Calculated properties

Q: What does DFT (r2SCAN) give for NbNi$_5$Sn$_5$Ti$_4$ in #160?
A: The V/N is 17.3 A^3/atom.

Q: What does DFT-LDA give for Fe7Co2 in P-3m1?
A: The V/N is 10.6 A^3/atom.

Q: What does DFT (PBEsol) give for ordered Zr$_{0.5}$Ti$_{0.5}$Si$_2$ in #38 (1/1 SL)?
A: The V/N is 15.1 A^3/atom.

Task: estimate the MACE-MPA-0+D3(BJ) (machine-learned potential) result for LaO$_4$Y in #8.
Answer: V/N 14.2 A^3/atom

Q: What does DFT (r2SCAN) give for MgPtRhY in #216?
A: The V/N is 18.0 A^3/atom.

Q: What does SevenNet-l3i5 (machine-learned potential) give for Co$_4$Ga$_2$LaY$_2$ in #12?
A: The V/N is 18.3 A^3/atom.

Task: estimate the DFT (r2SCAN) result for Fe$_7$SiZr$_4$ in #164.
Answer: V/N 14.9 A^3/atom

Task: estimate the r²SCAN+rVV10 result for AlTe in R-3m.
Answer: V/N 31.4 A^3/atom

Task: estimate the DFT (r2SCAN) result for Cu6AuAl2 in P-1.
Answer: V/N 12.8 A^3/atom

Q: What does BLYP+U give for HfTiN2O in I4mm (-1.6% biaxial strain in the (110) plane)?
A: The V/N is 16.1 A^3/atom.

Task: estimate the DFT (r2SCAN) result for AgLa$_2$OP$_2$ in #12.
Answer: V/N 21.2 A^3/atom

Q: What does r²SCAN+rVV10 give for C$_{40}$H$_{26}$K$_2$O$_8$ in #15?
A: The V/N is 9.3 A^3/atom.